When Rb2NdBiS4 in P2/m is calculated with r²SCAN+rVV10, the electron effective mass is 0.46 m_e.